First-principles data

1. TmIr$_2$B in P6$_2$22: GGA-PBE bulk modulus B 196 GPa
2. monoclinic KBiP2S6 in P2_1: r2SCAN meta-GGA theoretical density 3.32 g/cm³, E$_{compound}$ − E$_{competing}$ phases -17 meV per atom, cohesive energy of the solid 3.39 eV/atom
3. PbCuScS3 in C2/m: r2SCAN meta-GGA ε$_s$ 34.2
4. Ni$_2$SSe in P4mm: r2SCAN meta-GGA density of states N(E) averaged over approximately E$_F$ ± 0.2 eV 1.104 states/eV per atom, average Fermi velocity 3.317 10⁵ m/s
5. B2CN2 in Pm: HSE06 hybrid DFT calculated band-gap energy 1.43 eV
6. Ti$_9$Be$_8$Si$_4$Te$_3$ in P-62m: r2SCAN meta-GGA bulk modulus B 122 GPa
7. Si$_5$C$_4$Ge in I-4: HSE06@PBE calculated largest E$_g$ near the Fermi energy 1.649 eV, calculated HOMO-LUMO gap 1.649 eV
8. Bi$_2$InS$_4$Cl in C2/m: r2SCAN+rVV10 electron effective mass 0.48 m0
9. LiO2 in P21212, no spin: r2SCAN+rVV10 G 46.7 GPa, E 114 GPa
10. MgAl$_2$PbO$_6$ in P4/mmm: MACE-MPA-0 (machine-learned potential) minimum optical phonon frequency ω$_{min}$ at the Γ point (imaginary modes negative) -158.9 cm⁻¹
11. Sr$_{19}$V$_{12}$O$_{49}$ in P3, element: O: r2SCAN meta-GGA average screening contribution to the O 1s shift 1.54 eV
12. TiAl3-type NbGa$_3$, +0.75% biaxial strain in the (001) plane: GGA-PBEsol in-plane ρ$_0$ × λ (⊥ c) 51.36 10⁻¹⁶ Ω m², (ρλ)_c 36.04 10⁻¹⁶ Ω m², E(ε) − E(0) 1.822 meV per atom, mean in-plane stress (negative in compression) 2.451 GPa
13. MgCdZn$_4$O$_6$ in P1, Mn dopant on a Zn site (site 4 of 4), 1 in 8: HSE06 hybrid DFT (remark: doubtful) calculated largest E$_g$ near the Fermi energy 1.264 eV
14. Na2InNpO6 in P21/c: r2SCAN meta-GGA E$_{form}$ -2.28 eV/atom
15. rutile ZnF$_2$ in P4$_2$/mnm, at 4 GPa: GGA-PBEsol a 4.646 Å, length of lattice vector c 3.116 Å, theoretical density 5.105 g/cm³, average nearest-neighbor distance 1.991 Å, shortest F–neighbor distance in the first coordination shell 1.991 Å, longest center-to-vertex distance in the F coordination polyhedron 2.026 Å; vs expt.: ZnF2 (rutile, P42/mnm) at ambient pressure: a = 4.7, c = 3.13 Å; ZnF2 (tetragonal, P42/mnm) at ambient pressure: density = 4.95 g/cm³
16. 10H-ZnS in P63mc, -1.5% uniaxial strain along [11-20]: r2SCAN meta-GGA orientationally averaged effective hole mass (harmonic average) 0.486 m0; vs expt.: unstrained ZnS (phase not stated): hole mass = 0.57 m_e (weighted average)
17. cubic perovskite CsSrCl$_3$: r2SCAN+rVV10 centroid of the occupied Cs p-projected density of states -6.12 eV, energy of the Cl p band bottom relative to the Cs p band top 4.66 eV
18. LiCo$_2$Sn in Fm-3m, double counting: fixed, kelvin: 600: PBEsol+DMFT at 600 K with a fixed double counting, paramagnetic DMFT-calculated electronic gap of the paramagnet 0.0 eV, DMFT mass renormalization 1.8, DMFT Sommerfeld coefficient per mole of formula units 9.0 mJ/(mol K²), largest long-lived local moment along one axis in paramagnetic DMFT 0.3 μB, largest instantaneous local magnetic moment along one axis from DMFT 1.44 μB
19. MgGaSbSe in Pmn2$_1$: GGA-PBE average volume per atom 28.8 Å3/atom
20. CdZn$_3$S$_2$Se$_2$ in P3m1, P dopant on a S site (next to 4 Zn), 1 in 8: GGA-PBE a 4.002 Å, length of lattice vector c 13.44 Å, mean distance between the dopant and its 4 nearest neighbours 2.337 Å, volume change per atom -0.041 %
21. Si$_3$P$_2$ in Imma, start: r²SCAN: GW (G0W0@r2SCAN) calculated band-gap energy 1.69 eV
22. MnB$_2$ in P6/mmm, no spin: r2SCAN meta-GGA G 116 GPa, E 308 GPa
23. ThRu$_2$Sn in Fm-3m: HSE06 hybrid DFT calculated band-gap energy 0.00 eV
24. AuCu3-type YSn3 in Pm-3m: GGA-PBEsol intrinsic resistivity at 300 K 21.2 μΩ-cm
25. AgBiO$_2$ in P4mm: r2SCAN meta-GGA calculated band-gap energy 0.38 eV
26. RbNaV$_2$O$_6$ in C2/c: r2SCAN+rVV10 theoretical density 3.35 g/cm³, E$_{compound}$ − E$_{competing}$ phases -4 meV per atom, cohesive energy of the solid 5.44 eV/atom
27. VSbO$_5$ in C2/c: r2SCAN meta-GGA theoretical density 4.16 g/cm³, E$_{compound}$ − E$_{competing}$ phases -36 meV per atom, cohesive energy of the solid 5.04 eV/atom
28. LiOsB in Fddd: r2SCAN meta-GGA theoretical density 9.41 g/cm³, cohesive energy of the solid 5.48 eV/atom, DOS(E$_F$) 0.34 per eV per atom
29. Sc$_2$GaN$_3$ in I4/mmm: DFT-LDA calculated lowest direct bandgap 0.311 eV
30. Zn(NH2)F in P212121: r2SCAN+rVV10 average volume per atom 9.3 Å3/atom
31. GeSb$_2$Se$_4$, nanosheet, two layers, parallel, Se over Se: rev-vdW-DF2 binding energy per unit area between the two layers 0.205 J/m2
32. AlMoC$_2$ in P-6m2: GGA-PBEsol minimum optical phonon frequency ω$_{min}$ at the Γ point (imaginary modes negative) 230.6 cm⁻¹, basal-plane ρ$_e$-ph at 300 K 10.24 μΩ-cm, phonon contribution to the c-axis resistivity at 300 K 8.969 μΩ-cm, electron MFP at 300 K 15.40 nm